First-principles data

When W₂NbRu₂Cu (P4mm) is calculated with GGA-PBEsol, the unit-cell volume is 87.34 Å³, the number of atoms in the cell is 6 and the volume per atom is 14.56 Å³.